First-principles data

| crystal | symmetry | system | functional | remark | result |
|---|---|---|---|---|---|
| rock-salt InAs | Fm-3m | Bi substituting for As, 1 in 16 | HSE06 | doubtful | near-Fermi-level density of states (DOS, window half-width ≈ 0.4 eV) 0.483 states/eV per atom |
| Ba₇Zr(BO₃)₆ | R3̄, rhombohedral | Zr-site Co | r2SCAN with HSE06 band edges | - | zero-phonon transition energy for electron capture by the q = -1 defect 3.23 eV; reorganization energy for electron capture by the q = -1 defect 1.02 eV; average vibrational quantum for electron capture by a centre of charge -1 84 meV; lower bound on the HR factor for electron capture at charge -1 12.2; classical electron capture barrier ΔE_b (initial charge -1) 1.20 eV; peak emission energy E_em for electron capture at charge -1 (if radiative) 2.21 eV |
| Hf₂ZrN₄(130) | Cmcm, orthorhombic | N termination above Zr, from the bulk band edges | r2SCAN | - | surface ionization potential 4.1 eV |
| La5ZnGa4 | P4/mmm | - | r2SCAN | - | C11 75.2 GPa; C12 38.1 GPa; C13 45.6 GPa; C33 74.5 GPa; C44 38.7 GPa; C66 36.5 GPa |
| BaMnO2Br | Cmcm | - | r2SCAN+U shifted to the HSE06 gap | - | direct absorption onset at α = 1 μm⁻¹ 5.08 eV; calculated E_onset − E_g 0.34 eV; direct absorption onset at α = 10 μm⁻¹ 5.50 eV; direct optical absorption coefficient α at λ = 589 nm 0.00 per μm; η_max of an ideal 0.5 μm thick solar cell (direct transitions only) 0.0 % |
| CuAlGeTe₄ | I4̄, tetragonal | - | r2SCAN | - | heat of formation -0.3 eV/atom |
| IrGa3 | Cmcm | - | r2SCAN | - | volume-normalised absorption cross-section of a small spherical particle in water over 400–700 nm 12 μm²/μm³; volume-normalised absorption cross-section of a small spherical particle in water over 700–1350 nm 4.8 μm²/μm³ |
| half-Heusler TiIrAs | - | - | r2SCAN | signs depend on the cell's orientation | piezoelectric stress coefficient e14 -0.41 C m⁻² |
| LaNi2Al | Pmma | - | r2SCAN | - | lanthanum 5d density of states at the Fermi energy per eV per lanthanum atom 0.52; lanthanum 4f density of states at the Fermi energy per eV per lanthanum atom 0.062; nickel 3d density of states at the Fermi energy per eV per nickel atom 0.33; aluminum 3p density of states at the Fermi energy per eV per aluminum atom 0.30 |
| Cs₂LaF₆ | P6̄2m, hexagonal | - | r2SCAN | - | total magnetic moment per atom 0.1 μ_B/atom |
| MoPd3Pt4 | I4/mmm | - | r2SCAN | - | total magnetic moment per atom 0.1 μ_B/atom |
| FeV₂O₆ | C2/m, monoclinic | - | r2SCAN+U | - | critical temperature for antiferromagnetic order 8.3 K; magnetic ordering temperature in the mean-field approximation 12 K; Weiss temperature θ_W 8.8 K; magnon energy bandwidth 2.4 meV; maximum magnon velocity 0.31 km/s; lowest magnon propagation speed 0.17 km/s |